Calculated properties

Compound  Symmetry  Functional  Result
K2AuCuS2  C2/m, No. 12  DFT-r2SCAN  unit cell volume 347.1 Å³; number of atoms in the cell 12
alpha-nitrogen  Pa-3, No. 205  MACE-MPA-0+D3(BJ) (machine-learned potential)  cell volume (8 atoms) 183.8 Å³
ordered Hf0.25Ti0.75  Imm2, No. 44  vdW-DF2  unit-cell volume 155.5 Å³; number of atoms in the cell 8
Mn2GaGe  Fm-3m, No. 225  revTPSS  unit cell volume (16 atoms) 194.5 Å³
BaSrW2O8  I-4  DFT-HSE06  unit-cell volume 382.8 Å³; number of atoms in the cell 24; volume per atom 15.95 Å³
YAu4In  Cmmm, No. 65  DFT-HSE06  unit cell volume 236.6 Å³; number of formula units Z 2
ZrAu6Al  P4/mmm, No. 123  DFT-r2SCAN  unit cell volume (Z = 1) 142.1 Å³
Co3Si  Cmcm, No. 63  DFT-r2SCAN  unit cell volume (Z = 4) 167.7 Å³
CuGaTeS  Cc  DFT (LDA)  unit cell volume (Z = 4) 348.4 Å³
IrCuAl6  P4/mmm, No. 123  DFT-PBEsol  unit cell volume (8 atoms) 115.1 Å³
Mg2IrH5  I4mm, No. 107  DFT-r2SCAN  unit cell volume 145.1 Å³; number of atoms in the cell 16
NaAl(PO4)F  C2/c  r²SCAN+rVV10  unit cell volume (Z = 4) 324.2 Å³; volume per atom 10.13 Å³
YPtSn  P-62m, No. 189  DFT-r2SCAN  volume of the conventional unit cell 194.9 Å³; number of formula units Z 3
Ca3Bi2O  Cmcm, No. 63  DFT-HSE06  volume of the conventional unit cell (24 atoms) 645.6 Å³
NiOs5P  P4/mmm, No. 123  DFT-r2SCAN  unit cell volume (Z = 1) 96.39 Å³
Ho3Zr2Al4  P63/mcm, No. 193  DFT-PBEsol  volume of the conventional unit cell (Z = 2) 391.7 Å³
calcium metasilicate-walstromite  -  r²SCAN+rVV10  unit-cell volume (Z = 6) 370.5 Å³; volume per atom 12.35 Å³
SrLaNi8B2  P6/mmm, No. 191  DFT (LDA)  volume of the unit cell (12 atoms) 145.7 Å³
ordered ZrW0.5Mo1.5  R-3m, No. 166  DFT-HSE06  conventional cell volume (hexagonal axes, 18 atoms) 326.4 Å³
La2Rh5B4  Fmmm, No. 69  MACE-MPA-0 (machine-learned potential)  unit cell volume (44 atoms) 637.3 Å³; volume per atom 14.49 Å³
In2GaAl2As5  Imm2, No. 44  DFT-HSE06  conventional cell volume 500.3 Å³; number of formula units Z 2
LaAcNi2O5  P4/mmm  r²SCAN+U+rVV10  unit cell volume (9 atoms) 115.1 Å³; volume per atom 12.79 Å³
Li2TlSb  Fm-3m, No. 225  DFT-r2SCAN  unit cell volume 348.2 Å³; number of formula units Z 4
Ta3TiC2  P3m1, No. 156  DFT-PBEsol  cell volume V (Z = 1) 80.34 Å³
Hg2GePbBi4  I-4, No. 82  DFT-r2SCAN  unit cell volume (Z = 2) 600.6 Å³
AlW2Mo5  I4/mmm, No. 139  DFT-HSE06  conventional cell volume 246.4 Å³; number of formula units Z 2
B2 CoFe  -  SevenNet-l3i5 (machine-learned potential)  unit cell volume (2 atoms) 22.96 Å³; volume per atom 11.48 Å³
La5YIn6  Immm, No. 71  PET-OMat-S (machine-learned potential)  cell volume 726.2 Å³; number of atoms in the cell 24
lead dihydride (PbH2)  P42/mnm, No. 136  DFT-r2SCAN  conventional cell volume 97.13 Å³; number of formula units Z 2
chalcopyrite ZnGeP2  I-42d  DFT-PBE  cell volume V 327.2 Å³; number of formula units Z 4; volume per atom 20.45 Å³
CaBe2N2  I4/mcm, No. 140  DFT-r2SCAN  conventional cell volume (Z = 8) 424.4 Å³; volume per atom 10.61 Å³
Li3Ni3IO8  R-3m, No. 166  r²SCAN+U  conventional cell volume (hexagonal axes, 45 atoms) 455.4 Å³; volume per atom 10.12 Å³